Calculated properties

formula & space group & method & calculated band-gap energy [eV] \\
\hline
Li$_6$ZnI$_8$ & #225 & HSE06 hybrid DFT & 3.09 \\
BiNpTe & #129 & r²SCAN+rVV10 & 0.00 \\
In2IClBr4 & P1 & r²SCAN+D3(BJ) & 2.69 \\
RbMn(SO$_4$)$_2$ & #12 & r²SCAN+U & 1.54 \\
Mn$_3$SbTe$_3$ & #176 & r²SCAN+rVV10 & 0.00 \\
CaPd2CuAs & P4/nmm & HSE06 hybrid DFT & 0.00 \\
C8H2Cl2N2O2 & Pnma & r²SCAN+rVV10 & 2.12 \\
RbPuBr5 & C2/c & HSE06 hybrid DFT & 1.96 \\